Simulation summary

- In2AsSb (space group P-4m2): PET-OMat-S (machine-learned potential) cell volume 132.1 Å³, number of formula units Z 1
- CdHf5 (space group P-62m): SevenNet-0 (machine-learned potential) cell volume 132.6 Å³, number of formula units Z 1
- scheelite-type CaMoO4 (space group I41/a): DFT-HSE06 cell volume (Z = 4) 314.7 Å³
- RePt3O6 (space group Cmmm): r2SCAN+rVV10 cell volume 225.5 Å³, number of atoms in the cell 20, volume per atom 11.28 Å³
- Yb2O2Se (space group P-3m1): LAK cell volume 83.08 Å³, number of formula units Z 1, volume per atom 16.62 Å³
- HfNb2V3N6 (space group P312): DFT (LDA) cell volume (12 atoms) 116.2 Å³
- V2Si4O13 (space group C2): r2SCAN+U cell volume 590.9 Å³, number of atoms in the cell 38
- Pt5Pd2NiSi8 (space group Pm): PET-OMat-S (machine-learned potential) cell volume 238.1 Å³, number of atoms in the cell 16
- ScAl3N4 (space group Cc): PET-OMAD-S (machine-learned potential) cell volume (32 atoms) 361.6 Å³, volume per atom 11.30 Å³
- Hg3Zn2Te5 (space group R3m): DFT-PBEsol cell volume (hexagonal axes) 957.4 Å³, number of formula units Z 3
- Ge32TeSe31 (space group Pm-3m): DFT-r2SCAN cell volume 1429 Å³, number of formula units Z 1
- WAsO4 (space group I41/a): DFT-PBEsol cell volume 266.6 Å³, number of atoms in the cell 24
- SbTeSe (space group C2/m): PET-OMAD-S (machine-learned potential) cell volume (Z = 4) 339.6 Å³, volume per atom 28.30 Å³
- Na3SnCl6 (space group R3): r2SCAN+rVV10 cell volume (hexagonal axes, 30 atoms) 756.0 Å³
- 2H-WSe2 (space group P63/mmc): r2SCAN+D4 cell volume 135.5 Å³, number of atoms in the cell 6
- SrMgZn2F8 (space group Cmmm): DFT-PBEsol cell volume (24 atoms) 313.4 Å³